First-principles data

GeTi3 (space group I-4, no. 82) by r2SCAN+rVV10 => density 5.41 g/cm³, energy above competing phases 18 meV/atom, cohesive energy 5.20 eV/atom, states at Fermi level 0.87 per eV per atom
YNi4B2 (space group P42/mnm) by r2SCAN => field gradient Vzz (B) 0.45 ×10²¹ V/m², field gradient's asymmetry (B) 0.62, quadrupole coupling size (B) 0.443 MHz, highest NQR line (B) 0.235 MHz
Pd2Y3Zn4 (space group C2/m, no. 12) by r2SCAN => density of states within about 0.2 eV of the Fermi level 0.642 states/eV per atom
film of P42/mnm MnF2(110) on P63/mmc InGaO3(10-12) by r2SCAN+rVV10 => work of separation 1.47 J/m², shortest distance across 2.11 Å, interface dipole -0.34 eV
GaPtRh3 (space group C2/c, no. 15) by r2SCAN => reflectance (450 nm) 66 %, reflectance (550 nm) 71 %, reflectance (633 nm) 72 %, reflectance (650 nm) 72 %
BiIn2Te4 (space group I4/m, no. 87), (2 1 1) facet by r2SCAN+rVV10 => surface energy 0.4 J/m²
LaO6Y3 (space group C2, no. 5), magnesium at the yttrium position (Mg(Y)), direct coordinates 0.24 0.28 0.74, Wyckoff symbol 4c by r2SCAN with HSE06 band edges => emission width at 300 K (electron capture at charge 0) 0.70 eV
AlPdSr2 (space group R3m, no. 160) by r2SCAN+rVV10 => volume 34 Å³ per atom
BaCuTe2 (space group P4/nmm) by r2SCAN+SOC => density of states within about 0.4 eV of the Fermi level 0.281 states/eV per atom
K7Sr2Te3 (space group P-3m1, no. 164), spin-orbit: if heavy by the Boltzmann equation for a metal (r2SCAN, scaled by Ziman's formula, with PBEsol's spin-orbit correction) => phonon-limited resistivity at 77 K by Ziman's formula in r2SCAN, with any correction for spin-orbit coupling 3.29 μΩ cm
Bi2F4O (space group C2/c, no. 15), hole transport by r2SCAN with spin–orbit coupling => Seebeck coefficient at 300 K (doping 1e+18 per cm³) 701 μV/K, Seebeck coefficient at 300 K (doping 1e+19 per cm³) 503 μV/K, Seebeck coefficient at 300 K (doping 1e+20 per cm³) 305 μV/K, Seebeck coefficient at 300 K (doping 1e+21 per cm³) 114 μV/K
Ge3InPt4Y2 (space group P-4m2, no. 115) by r2SCAN => states at the Fermi level per eV per atom of its element (Y 4d) 0.67, states at the Fermi level per eV per atom of its element (Pt 5d) 0.47, states at the Fermi level per eV per atom of its element (In 5s) 0.045, states at the Fermi level per eV per atom of its element (In 5p) 0.27, states at the Fermi level per eV per atom of its element (Ge 4s) 0.033, states at the Fermi level per eV per atom of its element (Ge 4p) 0.40
IrSnV (space group F-43m, no. 216) by r2SCAN (remark: signs depend on the cell's orientation) => second-harmonic coefficient (d14) 218 pm/V
N2NbSc (space group P63/mmc, no. 194) by HSE06 => calculated band gap 0.4 eV
AsMg2Pd3 (space group R-3m, no. 166) by r2SCAN => volume 17 Å³ per atom
La2Ni3 (space group Cmce, no. 64), (0 1 0) facet, La termination above Ni by r2SCAN => work function 2.6 eV